rhombohedral VCaO2 in No. 166 (transition: Néel) was studied in HSE06 fit to orders, where its Curie-Weiss temperature by the fit to orders in HSE06 equals -782 K. tetragonal Cu2BaO3 in No. 141 (transition: Néel) was studied in HSE06 fit to orders, where its Curie-Weiss temperature by the fit to orders in HSE06 equals -65 K.